Calculated properties

We ran PET-OMat-S (machine-learned potential) on Hf₈Ru₃Au (P4/mmm) and found that its unit-cell volume (Z = 1) is 229.3 Å³. When MgSc₂In (Pmmm) is calculated with MS-B86bl, the unit cell volume (4 atoms) is 92.42 Å³. When Ti₈CoCu₃ (P4/mmm) is calculated with DFT-r2SCAN, the unit cell volume is 180.1 Å³ and the number of formula units Z is 1. When CaPtTe (I41md) is calculated with WC, the unit cell volume is 293.6 Å³, the number of formula units Z is 4 and the volume per atom is 24.47 Å³. When Na₂SrThTe₄ (P2/m) is calculated with r²SCAN+rVV10, the unit cell volume is 271.8 Å³ and the number of formula units Z is 1. When rutile GeO₂ (P4₂/mnm) is calculated with SevenNet-0 (machine-learned potential), the conventional cell volume is 58.49 Å³ and the number of formula units Z is 2. We ran DFT-r2SCAN on Na₉Ta₂VTe₁₂ (P3m1) and found that its volume of the unit cell is 769.1 Å³ and its number of formula units Z is 1. We ran PET-OMat-S (machine-learned potential) on MoCrBi₄ (C2) and found that its unit cell volume is 321.7 Å³ and its number of formula units Z is 2. When BaPb₂S₃ (P-3m1) is calculated with PET-OMat-S (machine-learned potential), the unit cell volume (6 atoms) is 175.4 Å³. We ran DFT-r2SCAN on TlSe (P-3m1) and found that its unit-cell volume is 165.4 Å³ and its number of atoms in the cell is 6. We ran DFT-r2SCAN on YNpGe₂O₈ (I-4m2) and found that its unit cell volume (Z = 2) is 311.0 Å³. We ran r²SCAN+U on CoRuAsO₆ (P-31c) and found that its unit-cell volume is 186.7 Å³ and its number of atoms in the cell is 18.